Ti2S3Se (P3m1) by r²SCAN+rVV10 → electronic DOS in a window of about ±0.2 eV centered on the Fermi energy 0.388 states/eV per atom
TiNiCuIn (F-43m) by SCAN+rVV10 → electronic DOS in a window of about ±0.2 eV centered on the Fermi energy 0.459 states/eV per atom, mean magnitude of the group velocity on the Fermi surface 3.475 10⁵ m/s